Simulation summary

Crystal  Symmetry  Method  Remark  Result
Cs6As2Se7  P-1  HSE06+D3  -  computed smallest direct gap 1.84 eV; density 4.49 g/cm^3
RbVBr3  P6_3/mmc, hexagonal  PBEsol+SOC  not the ground state  magnetic moment per atom 0.60 μB/atom